First-principles data

r2SCAN+rVV10 gives Cd2Br3Cl (space group Pm) a hole density of states mass of 5.1 m_e, an effective density of valence states at 300 K of 2.9e+20 per cm³ and a distance to the next valence band of 0.00 eV.

r2SCAN+rVV10 predicts that YInI6 (space group C2) has a hole density of states mass of 1.7 m_e, an effective density of valence states at 300 K of 5.7e+19 per cm³ and a distance to the next valence band of 0.04 eV.

r2SCAN+rVV10 gives AgBr7 (space group P-1) a hole density of states mass of 4.5 m_e, an effective density of valence states at 300 K of 2.4e+20 per cm³ and a distance to the next valence band of 0.04 eV.

r2SCAN+rVV10 predicts that MnTe (space group P21/m) has a hole density of states mass of 1.7 m_e, an effective density of valence states at 300 K of 5.4e+19 per cm³ and a distance to the next valence band of its spin of 0.26 eV.

r2SCAN+rVV10 predicts that Nb2TeS3 (space group Pm) has a hole density of states mass of 8.4 m_e, an effective density of valence states at 300 K of 6.1e+20 per cm³ and a distance to the next valence band of its spin of 0.01 eV.

r2SCAN+rVV10 gives YPS4 (space group P-1) a hole density of states mass of 2.9 m_e, an effective density of valence states at 300 K of 1.2e+20 per cm³ and a distance to the next valence band of 0.05 eV.

r2SCAN+rVV10 predicts that MgICl (space group C2/m) has a hole density of states mass of 3.1 m_e, an effective density of valence states at 300 K of 1.4e+20 per cm³ and a distance to the next valence band of 0.33 eV.

r2SCAN+rVV10 gives C4H2N5NaO (space group P2_1/c) a hole density of states mass of 20 m_e, an effective density of valence states at 300 K of 2.2e+21 per cm³ and a distance to the next valence band of 0.00 eV.

r2SCAN+rVV10 gives AgS2O6F2 (space group P-1) a hole density of states mass of 7.2 m_e, an effective density of valence states at 300 K of 4.9e+20 per cm³ and a distance to the next valence band of its spin of 0.01 eV.

r2SCAN+rVV10 gives ScTeCl (space group Pmmn) a hole density of states mass of 0.81 m_e, an effective density of valence states at 300 K of 1.8e+19 per cm³ and a distance to the next valence band of 1.02 eV.

r2SCAN+rVV10 predicts that La2NI2F (space group Ibam) has a hole density of states mass of 1.7 m_e, an effective density of valence states at 300 K of 5.5e+19 per cm³ and a distance to the next valence band of 0.00 eV.

r2SCAN+rVV10 gives CaSnI4 (space group P2/m) a hole density of states mass of 2.5 m_e, an effective density of valence states at 300 K of 9.8e+19 per cm³ and a distance to the next valence band of 0.86 eV.